Computed values

Task: estimate the r2SCAN+D4 result for InBi3S6 (space group R3m) (remark: doubtful: it includes the strain energy of another functional's geometry).
Answer: formation energy from the elements -0.56 eV per atom

Q: What does r2SCAN give for GaSb3P6O24 (space group R3)?
A: The highest lattice vibrational frequency is 1324 cm^-1, the highest longitudinal-optic mode frequency at the Brillouin zone centre is 1324 cm^-1, the average phonon frequency is 515 cm^-1, the first-moment Debye temperature is 989 K, the largest phonon band gap is 287 cm^-1 and the zero-point energy is 95.9 meV/atom.

Task: estimate the r2SCAN result for Ru5Cr (space group Cm).
Answer: net spin moment 0.00 μ_B/atom

Task: estimate the r2SCAN result for CuTiGeAs (space group P4/nmm).
Answer: C_abs/V of a small sphere in water (400–700 nm) 11 μm²/μm³ and C_abs/V of a small sphere in water (700–1350 nm) 4.3 μm²/μm³

Task: estimate the r2SCAN result for Pt2RuLa3 (space group P4/mmm).
Answer: CIELAB lightness 79, CIELAB a* (+ red, − green) -3, colour coordinate b* 5 and metric chroma C*ab 6

Q: What does r2SCAN give for Cu8Mg (space group I4/mmm)?
A: The volume is 12.1 Å3/atom.

Task: estimate the r2SCAN+U result for CoRb3O3 (space group P63/m).
Answer: average Rb Bader charge 0.83 e, average Co Bader charge 1.28 e and average O Bader charge -1.25 e

Task: estimate the HSE06 with spin–orbit coupling result for electron carriers in K2O2 (space group Cmce).
Answer: thermopower at 900 K for a doping level of 1e+18 cm⁻³ -709 μV/K, thermopower at 900 K for a doping level of 1e+19 cm⁻³ -510 μV/K, thermopower at 900 K for a doping level of 1e+20 cm⁻³ -314 μV/K and thermopower at 900 K for a doping level of 1e+21 cm⁻³ -130 μV/K